formula	symmetry	case	theory	remark	result
V3Se4	C2/m	(110) surface, 9.6 Å film	PBEsol	not the ground state	mean NN distance 2.395 angstrom; vertical distance between the film's topmost and bottommost nuclei 8.861 angstrom; minimum distance between any two atoms 2.328 angstrom
intermetallic ScRhCoIn(110) surface	F-43m, #216	11.0 Å thick film	r²SCAN	-	mean NN distance 2.623 angstrom; vertical distance between the film's topmost and bottommost nuclei 9.348 angstrom; minimum distance between any two atoms 2.483 angstrom
potassium niobate (KNbO3)	P4mm, #99	+2% biaxial (110) strain at constant perpendicular cell length	HSE06	-	mean NN distance 2.087 angstrom; min. Nb–1NN distance 1.805 angstrom; longest Nb–X distance (X = first-shell neighbor) 2.411 angstrom
Cd2SiGeP3Sb	P1, #1	constrained to the Cd2SiGeP3As lattice	HSE06	-	mean NN distance 2.340 angstrom; average distance from the Sb site to its 4 nearest neighbors 2.622 angstrom
BaCaSnBiO6	F-43m	on the lattice of BaSrSnBiO6	r²SCAN	-	mean NN distance 2.254 angstrom; average distance from the Ca site to its 12 nearest neighbors 2.994 angstrom
NbCo2B2 (niobium cobalt boride)	Cmc21, #36	(010) surface, 4.7 Å thick film	r²SCAN	-	mean NN distance 1.992 angstrom; vertical distance between the film's topmost and bottommost nuclei 3.133 angstrom; minimum distance between any two atoms 1.809 angstrom
HgGeSe(010) surface	P21/m, #11	7.9 Å thick film	PBEsol	-	mean NN distance 2.695 angstrom; vertical distance between the film's topmost and bottommost nuclei 6.601 angstrom; minimum distance between any two atoms 2.586 angstrom
intermetallic Zr3Ga5	Pmmm, #47	constrained to the Ti3Ga5 lattice	r²SCAN	-	mean NN distance 2.707 angstrom; average distance from the Zr site to its 12 nearest neighbors 2.811 angstrom
antiferroelectric potassium cyanide(001) surface	-	5.3 Å thick film	HSE06	-	mean NN distance 1.686 angstrom; vertical distance between the film's topmost and bottommost nuclei 3.328 angstrom; minimum distance between any two atoms 1.169 angstrom
Ga6Te5Se	Cm	sheet, 1 layer	HSE06+D3	-	mean NN distance 2.532 angstrom; vertical distance between the top and bottom atoms 5.255 angstrom; a 4.031 angstrom; b-axis lattice constant 23.34 angstrom
CoAgAl	I4mm	(110) surface, 8.2 Å film	r²SCAN	-	mean NN distance 2.450 angstrom; vertical distance between the film's topmost and bottommost nuclei 6.270 angstrom; minimum distance between any two atoms 2.288 angstrom
InAl3Sb4 (indium aluminum antimonide)	I-42m, #121	+2% biaxial (100) strain at constant perpendicular cell length	r²SCAN	-	mean NN distance 2.728 angstrom; min. In–1NN distance 2.856 angstrom; longest In–X distance (X = first-shell neighbor) 2.856 angstrom
CsGeSbCl6	P312, #149	constrained to the CsGeSbBr6 lattice	r²SCAN	-	mean NN distance 2.823 angstrom; average distance from the Cl site to its 2 nearest neighbors 2.717 angstrom
TiV2CrC4 (titanium vanadium chromium carbide)	R3m, #160	+1.5% biaxial (0001) strain at constant perpendicular cell length	r²SCAN	-	mean NN distance 2.092 angstrom; min. Ti–1NN distance 2.145 angstrom; longest Ti–X distance (X = first-shell neighbor) 2.154 angstrom
CaLaPd2As2 (calcium lanthanum palladium arsenide)	P-3m1, #164	+3.6% strain along the [11-20] axis, no transverse cell relaxation	r²SCAN	-	mean NN distance 2.744 angstrom; min. As–1NN distance 2.527 angstrom; longest As–X distance (X = first-shell neighbor) 2.542 angstrom
intermetallic Ir2Ag3Cu2	C2/m, #12	constrained to the Co2Ag3Cu2 lattice	PBEsol	-	mean NN distance 2.554 angstrom; average first-shell bond length around the Ir site 2.447 angstrom